Simulation summary

[PET-OMat-S (machine-learned potential)] Be2CuAlTe4 in I-42m, No. 121, at a pressure of 4.5 GPa: V/N = 23.6 Å³ per atom